monoclinic CsCuRhCl6 in C2, #5 | r2SCAN+rVV10 | hull distance 61 meV per atom | cohesive energy per atom 3.25 eV per atom | D_calc 3.32 g/cc
La3O2F5 in Pnma | DFT (r2SCAN) | hull distance 18 meV per atom | cohesive energy per atom 6.47 eV per atom | D_calc 5.85 g/cc
C18H18FNO in P-1 | r2SCAN+rVV10 | hull distance 190 meV per atom | cohesive energy per atom 4.99 eV per atom | D_calc 1.41 g/cc
tetragonal Fr3RbTe2 in P-4m2, #115 | r2SCAN+rVV10 | hull distance 46 meV per atom | D_calc 4.77 g/cc | E_form (SOC) -1.154 eV per atom